tetragonal TbAsO4 (100) on a trigonal CaIr2P2 (10-10) substrate by r2SCAN+rVV10 with HSE06 band edges (remark: 4f levels left out) -> valence band discontinuity ΔEv (positive if higher in TbAsO4) -4.88 eV, conduction band discontinuity ΔEc (positive if higher in TbAsO4) 0.45 eV
tetragonal Ba4SiP4 (P4_2/nmc, No. 137) by r2SCAN+rVV10 -> energy above hull (E_hull) 32 meV/atom, atomisation energy per atom 4.28 eV atom⁻¹, calculated density 4.22 g/cm3